## ordered TlCl0.5I0.5 (space group Amm2)
r²SCAN+rVV10 results
unit cell volume (8 atoms): 276.3 Å³

## ordered HgS0.5Se0.5 (space group Pmm2)
PET-MAD-S 1.6+D3(BJ) (machine-learned potential) results
unit cell volume (12 atoms): 329.4 Å³

## tetragonal gadolinium orthoniobate
PBEsol results
unit cell volume (Z = 4): 300.4 Å³

## CuGa3P2Te2 (space group P-4m2)
MS2 results
unit cell volume (Z = 1): 185.1 Å³
volume per atom: 23.13 Å³

## HfTaInAl (space group P4mm)
PET-OMat-S (machine-learned potential) results
volume of the conventional unit cell: 76.69 Å³
number of formula units Z: 1

## Sc2Hf5O13 (space group P1)
r2SCAN results
unit cell volume: 225.8 Å³
number of formula units Z: 1

## Ag2PdSn (space group P21/m)
SevenNet-l3i5 (machine-learned potential) results
unit cell volume: 146.6 Å³
number of formula units Z: 2

## ScZnGe (space group P-62m)
vdW-DF-C09 results
conventional cell volume: 153.7 Å³
number of atoms in the cell: 9
volume per atom: 17.08 Å³

## α-quartz GeO2 (space group P3221)
LDA results
unit cell volume: 116.5 Å³
number of atoms in the cell: 9
volume per atom: 12.94 Å³

## Y2ScZn (space group P4mm)
r2SCAN results
unit-cell volume: 104.0 Å³
number of formula units Z: 1

## KPt2As2 (space group I4/mmm)
HSE06 results
unit cell volume (Z = 2): 236.0 Å³

## Li2PuSnBr8 (space group P-1)
r²SCAN+rVV10 results
unit-cell volume (Z = 1): 369.1 Å³

## Hf8Pd (space group I4/mmm)
PBEsol results
cell volume: 370.5 Å³
number of atoms in the cell: 18

## titanium (Ti) (space group Fm-3m)
PBEsol results
unit-cell volume (4 atoms): 66.64 Å³

## Hf4ZnC2P (space group P-6m2)
r2SCAN results
unit cell volume (Z = 1): 126.1 Å³

## Cd2ZnSeTe2 (space group Cm)
r2SCAN results
conventional cell volume: 368.5 Å³
number of formula units Z: 2

## NaCu3Se2 (space group C2/m)
r²SCAN+rVV10 results
volume of the unit cell (Z = 4): 420.0 Å³

## CaGa2P2 (space group P63/mmc)
CHGNet 0.3.0 (machine-learned potential) results
unit cell volume: 212.0 Å³
number of formula units Z: 2

## Hf2V2W3 (space group R-3m)
SevenNet-0 (machine-learned potential) results
unit cell volume (hexagonal axes, Z = 3): 351.2 Å³

## CaNbB4 (space group P6/mmm)
r2SCAN results
unit cell volume (Z = 1): 62.70 Å³

## CsGaSbH (space group P3m1)
PET-OMat-S (machine-learned potential) results
unit-cell volume: 118.9 Å³
number of atoms in the cell: 4

## Hf2ZrIn (space group P4/mmm)
HISS results
volume of the conventional unit cell (Z = 1): 90.54 Å³

## A15 V3Sb (space group Pm-3n)
r2SCAN results
unit cell volume (Z = 2): 118.0 Å³

## Ba2HfOS3 (space group Immm)
r²SCAN+D3(BJ) results
conventional cell volume: 335.1 Å³
number of formula units Z: 2

## Li2PbGeCl6 (space group R3)
HSE06 results
unit-cell volume (hexagonal axes): 770.0 Å³
number of atoms in the cell: 30

## ordered Cs0.5Rb1.5Li2SiO4 (space group P1)
SevenNet-0+D3(BJ) (machine-learned potential) results
cell volume V: 263.0 Å³
number of atoms in the cell: 18

## V2Mn3 (space group I4/mmm)
PET-OMat-S (machine-learned potential) results
conventional cell volume (Z = 2): 117.1 Å³

## zinc tin nitride (ZnSnN2) (space group P-6m2)
vdW-DF-cx results
unit cell volume (Z = 1): 59.06 Å³

## Au2SeCl2 (space group P-1)
r2SCAN results
volume of the conventional unit cell: 245.1 Å³
number of formula units Z: 2

## Na2Mg2PBi (space group P4mm)
LDA results
unit cell volume: 143.4 Å³
number of atoms in the cell: 6

## SnGeSi4 (space group Imm2)
SevenNet-l3i5 (machine-learned potential) results
unit cell volume: 278.4 Å³
number of formula units Z: 2

## Cd6SSe2Te3 (space group Pm)
Stillinger-Weber (force field) results
cell volume: 362.0 Å³
number of formula units Z: 1
volume per atom: 30.16 Å³